Within DFT-HSE06, MgBeTe2 (Pna21) is found to have a total magnetic moment of 0.00 μB per formula unit.